Simulation summary

compound; space group; method; log moment slope with log volume; hydrostatic bulk modulus [GPa]
Sc5ZrAu6; Immm, No. 71; r2SCAN; -0.24; 118